Simulation summary

Q: What does derived from HSE06, and from the study of self-trapping (r2SCAN, with the carrier's self-interaction removed), with any spin-orbit correction give for monoclinic BiTeO₄ in No. 9?
A: The computed E_g (incl. any SOC shift) − small electron polaron level depth is 1.52 eV.